B2MnTi2 (Immm, orthorhombic) | r2SCAN | cell volume: 103.9 Å³ | number of atoms in the cell: 10